Simulation summary

- rutile SnO2 [P42/mnm]: DFT-PBE cell volume 78.14 Å³, number of formula units Z 2, volume per atom 13.02 Å³